Computed values

Calculations on triclinic Ni3In2Bi5 (P-1, No. 2) with r2SCAN+rVV10 yield a unit cell volume (Z = 8) of 2088 Å³.

Calculations on tetragonal VMn2Al5 (I4/mmm, No. 139) with SevenNet-0 (machine-learned potential) (remark: doubtful: it relaxed to a cell whose proportions differ from the given one's by over 8%) yield a unit cell volume of 222.5 Å³, a number of atoms in the cell of 16 and a volume per atom of 13.91 Å³.

Calculations on triclinic Ni5(SeO3)4Br2 (P-1, No. 2) with r2SCAN+U yield a unit cell volume (Z = 1) of 338.3 Å³.

With r2SCAN, we obtain for orthorhombic Ni2GeP (Pbca, No. 61) a unit cell volume of 414.4 Å³ and a number of formula units Z of 8.

Calculations on tetragonal SrCa2SnO (P4/mmm, No. 123) with MACE-MPA-0 (machine-learned potential) yield a unit cell volume of 122.5 Å³, a number of atoms in the cell of 5 and a volume per atom of 24.50 Å³.

With HSE06, we obtain for CoIn2 (I4/mcm) (remark: doubtful) a unit cell volume (Z = 4) of 227.9 Å³.

Calculations on orthorhombic HfTi2CN (Imm2, No. 44) with PBEsol yield a unit cell volume of 124.9 Å³ and a number of formula units Z of 2.

With r2SCAN, we obtain for MnAuSi2 (Pmm2) a unit cell volume of 1261 Å³ and a number of formula units Z of 20.

With r2SCAN+SOC, we obtain for trigonal B3P2N (P3m1, No. 156) a unit cell volume (12 atoms) of 117.1 Å³ and a volume per atom of 9.759 Å³.

With HSE06+D3(BJ), we obtain for rhombohedral Nb3WS8 (R3m, No. 160) a unit cell volume (hexagonal axes) of 634.9 Å³, a number of atoms in the cell of 36 and a volume per atom of 17.64 Å³.

With r2SCAN, we obtain for tetragonal ZrTi2CuCd2 (I4/mmm, No. 139) a unit cell volume (24 atoms) of 438.0 Å³.

Calculations on LaZrCoAu (Amm2) with PW91 yield a unit cell volume (8 atoms) of 172.2 Å³ and a volume per atom of 21.52 Å³.

Calculations on monoclinic Ga2Al3Sb5 (Cm, No. 8) with PET-MAD-S 1.6 (machine-learned potential) yield a unit cell volume of 585.9 Å³ and a number of formula units Z of 2.

With r2SCAN+rVV10, we obtain for monoclinic Ge3O4 (P2_1/c, No. 14) a unit cell volume of 178.3 Å³ and a number of atoms in the cell of 14.

Calculations on K2MgBeP2 (Ibam) with r2SCAN yield a unit cell volume of 532.3 Å³ and a number of formula units Z of 4.

With Buckingham (force field), we obtain for anatase titanium(IV) oxide (I4_1/amd, No. 141) a unit cell volume of 136.0 Å³ and a number of formula units Z of 4.

With r2SCAN+U, we obtain for orthorhombic RbCrHfF7 (Amm2, No. 38) a unit cell volume of 305.6 Å³, a number of formula units Z of 2 and a volume per atom of 15.28 Å³.

Calculations on Sc5GaN6 (C2/m) with PBEsol yield a unit cell volume of 261.6 Å³, a number of atoms in the cell of 24 and a volume per atom of 10.90 Å³.

With r2SCAN, we obtain for RaPb2BrF5 (P4/nmm) a unit cell volume (Z = 2) of 355.1 Å³.

Calculations on monoclinic KBe2Br3Cl2 (Cm, No. 8) with r2SCAN+rVV10 yield a unit cell volume (Z = 2) of 398.1 Å³ and a volume per atom of 24.88 Å³.

With RPBE, we obtain for fluorite-type mercury difluoride a unit cell volume of 189.7 Å³ and a number of atoms in the cell of 12.

With PBEsol, we obtain for cubic TiCrTc2 (Fm-3m, No. 225) a unit cell volume (Z = 4) of 215.7 Å³.

Calculations on orthorhombic Rh2PtCuAl4 (C222, No. 21) with r2SCAN yield a unit cell volume of 218.4 Å³ and a number of formula units Z of 2.

Calculations on Pt3TaTeSe7 (Pm) with rVV10 yield a unit cell volume (12 atoms) of 281.6 Å³.

With r2SCAN, we obtain for In3GaAl3P7 (R3m) a unit cell volume (hexagonal axes) of 949.5 Å³ and a number of formula units Z of 3.

With r2SCAN+U+rVV10, we obtain for monoclinic Ni(CH3O2N2)2·2H2O (C2/c, No. 15) a unit cell volume (92 atoms) of 755.3 Å³ and a volume per atom of 8.210 Å³.

Calculations on rhombohedral Li2SrPbI6 (R3, No. 146) with r2SCAN+rVV10 yield a unit cell volume (hexagonal axes, Z = 3) of 1112 Å³.

With r2SCAN+D3, we obtain for tetragonal Cr5Si3 (I4/mcm, No. 140) a unit cell volume of 383.7 Å³, a number of formula units Z of 4 and a volume per atom of 11.99 Å³.

Calculations on cubic Cs2InBiBr6 (Fm-3m, No. 225) with r2SCAN yield a unit cell volume of 1644 Å³ and a number of atoms in the cell of 40.

With HSE06, we obtain for orthorhombic MnAlZrO5 (Cmc2_1, No. 36) a unit cell volume of 375.7 Å³ and a number of formula units Z of 4.

Calculations on monoclinic Al2TaNbO8 (Cm, No. 8) with SevenNet-l3i5 (machine-learned potential) yield a unit cell volume of 296.5 Å³, a number of formula units Z of 2 and a volume per atom of 12.35 Å³.

With PBEsol, we obtain for L21 ScNi2Al a unit cell volume of 214.4 Å³, a number of formula units Z of 4 and a volume per atom of 13.40 Å³.